When MgTiAuAg (F-43m) is calculated with r²SCAN+SOC, the cell volume (16 atoms) is 273.1 Å³.
We ran DFT-r2SCAN on tetragonal MoNi4 (I4/m) and found that its unit-cell volume (Z = 2) is 113.0 Å³ and its volume per atom is 11.30 Å³.
We ran r²SCANh on tetragonal SrCu2O2 (I4_1/amd) and found that its conventional cell volume (Z = 4) is 291.0 Å³.
We ran DFT-r2SCAN on rhombohedral Sc6WO12 (R-3) and found that its unit-cell volume (hexagonal axes) is 645.2 Å³ and its number of atoms in the cell is 57.